First-principles data

According to DFT (r2SCAN), La2GeWO8 [I-4] has an electrons per atom (filled shells, La 5d) of 1.1, a band centre from the valence band top (filled shells, La 5d) of -2.89 eV, an electrons per atom (filled shells, La 4f) of 0.2, a band centre from the valence band top (filled shells, La 4f) of -1.87 eV, an electrons per atom (filled shells, Ge 4s) of 0.6 and a band centre from the valence band top (filled shells, Ge 4s) of -6.01 eV. According to DFT (r2SCAN), Gd2GeO5 [C2/c] has an energy above hull of 0.0 meV/atom, a cohesive energy of 6.36 eV/atom and a density of 6.63 g/cm³. When Gd2GeO5 (P21/c) is measured, the density is 7.07 g/cm³. At the DFT (r2SCAN) level, Ga3IrZr3 [Cmcm, No. 63] shows a width of hyperbolic range of 0.00 eV and a mean interband ε2 from 800 to 2500 nm of 38. At the r2SCAN+U level, the (001) facet of NiCaP2O7 [P-1, No. 2] (top layer 2 O, then O) shows a filled surface states above valence top of 0.36 eV and a tensile surface stress averaged over directions of 1.7 N/m. At the hybrid DFT (HSE06) level, Pd2As2O7 [C2/c, No. 15] shows a calculated band gap of 2.8 eV. At the HSE06+BSE level, KZnN3O6 [R3] shows a binding energy of the lowest direct exciton of 2.706 eV and an energy of the lowest bright exciton of 3.006 eV. At the DFT (r2SCAN) level, Pt3Bi2Sb [Cmcm] shows a field gradient Vzz (Bi) of -4.20 ×10²¹ V/m², a quadrupole coupling size (Bi) of 42.8 MHz and a highest NQR line (Bi) of 7.13 MHz. According to r2SCAN+rVV10, TaCs2Br5Cl [I4mm, No. 107] has a band centre from the valence band top (filled shells, Cl 3p) of -4.65 eV. According to GW (G0W0@r2SCAN), IrRbS2 [R3m, No. 160] has a calculated band gap of 2.2 eV. At the r2SCAN+rVV10 level, Eu2SAt2 [R-3m, No. 166] shows a magnetisation of 0.91 T and a spin polarisation at Fermi level of 100 %. According to DFT (r2SCAN), the (111) facet of V6Mg4Ca5O24 [Fddd, No. 70] (remark: may be polar) has a surface energy of 1.2 J/m². At the r2SCAN+rVV10 level, PbF4 [I4/mmm, No. 139] shows a mean Bader charge (Pb) of 2.55 e and a mean Bader charge (F) of -0.64 e.